First-principles data

Ge₅As [C2/m] was studied in PET-OMat-S (machine-learned potential) (remark: doubtful: the cell and its end members may not have kept one structure), where its mixing energy relative to Ge and As in the R-3m structure equals -34.71 meV per atom.